{"compound": "Ca1 Ir1 La1 Zn1", "space_group": "Amm2, #38", "system": "-2.25% uniaxial strain along [001], other dimensions held", "method": "TM", "density of states within about 0.2 eV of the Fermi level [states/eV per atom]": 0.665, "mean Fermi velocity [10⁵ m/s]": 3.619}
{"compound": "Tb2Te3", "space_group": "Fddd", "method": "r²SCAN+rVV10", "bulk modulus [GPa]": 36}
{"compound": "Pa3 Rb1 S6", "space_group": "P2_1/m, #11", "method": "r²SCAN+rVV10", "field gradient Vzz (Rb) [×10²¹ V/m²]": 1.77, "field gradient's asymmetry (Rb)": 0.68, "quadrupole coupling size (Rb) [MHz]": 5.70, "highest NQR line (Rb) [MHz]": 3.07}
{"compound": "Au1 Cl8 Te1", "space_group": "P-1, #2", "method": "r²SCAN+rVV10", "field gradient Vzz (Te) [×10²¹ V/m²]": -22.9, "field gradient's asymmetry (Te)": 0.09}
{"compound": "Li2 Ni1 O3", "space_group": "C2/m, #12", "method": "r²SCAN+U", "rms displacement at 298 K (O, a) [Å]": 0.066, "rms displacement at 298 K (O, b) [Å]": 0.066, "rms displacement at 298 K (O, c) [Å]": 0.067}
{"compound": "Ca1 La2 N1 Sb1", "space_group": "P4/mmm, #123", "method": "r²SCAN+rVV10", "states at the Fermi level per eV per atom of its element (Ca 3d)": 0.54, "states at the Fermi level per eV per atom of its element (La 5d)": 0.97, "states at the Fermi level per eV per atom of its element (La 4f)": 0.13, "states at the Fermi level per eV per atom of its element (Sb 5s)": 0.013, "states at the Fermi level per eV per atom of its element (Sb 5p)": 0.096, "states at the Fermi level per eV per atom of its element (N 2p)": 0.049}
{"compound": "Ir2 La1 Y1 Zn1", "space_group": "Pmmn, #59", "method": "DFT-r2SCAN", "volume [Å³ per atom]": 21}
{"compound": "Al9 Ni2 Y3", "space_group": "Immm, #71", "method": "DFT-r2SCAN", "remark": "metallic, and in good metals electrons carry most of the heat", "bulk over shear modulus": 1.36, "longitudinal sound speed [km/s]": 6.64, "transverse sound speed [km/s]": 4.05, "mean sound speed [km/s]": 4.47, "Debye temperature [K]": 508, "minimum lattice thermal conductivity [W/(m K)]": 1.2}
{"compound": "cotunnite HfO2", "space_group": "Pnma, #62", "method": "r²SCAN shifted to the HSE06 gap", "onset of direct absorption at 1 per μm [eV]": 5.89, "calculated onset above band gap [eV]": 0.91, "onset of direct absorption at 10 per μm [eV]": 6.62, "direct absorption at 589 nm [per μm]": 0.00, "efficiency of an ideal solar cell 0.5 μm thick by direct absorption [%]": 0.0}
{"compound": "ScZnGa6", "space_group": "Cmmm", "method": "DFT-r2SCAN", "colour CIELAB (L*)": 90, "colour CIELAB (a*)": 0.00, "colour CIELAB (b*)": 2, "colour CIELAB (C*)": 2}
{"compound": "AlxGa1−xN (x = 0.0625)/InxAl1−xN (x = 0.125) heterojunction on GaN(0001)", "method": "HSE06 + spin-orbit coupling", "remark": "this method failed a lab check: barrier for holes", "hole barrier from the first layer into the second [eV]": 0.423}
{"compound": "chalcopyrite BeGeAs2", "system": "electrons", "method": "r²SCAN + spin-orbit coupling", "remark": "The undoped crystal's own electrons and holes change the coefficient by 10 μV/K or more up to 10¹⁸ per cm³ at 900 K, and the second set's often at heavier doping and lower temperature too. Those values hang on the gap, and on giving electrons and holes the same relaxation time. r2SCAN usually makes a gap too narrow. HSE06 gives these bands a gap of 1.19 eV", "highest power factor over relaxation time (300 K) [×10¹⁰ W/(m K² s)]": 10, "highest power factor over relaxation time (600 K) [×10¹⁰ W/(m K² s)]": 40, "highest power factor over relaxation time (900 K) [×10¹⁰ W/(m K² s)]": 83}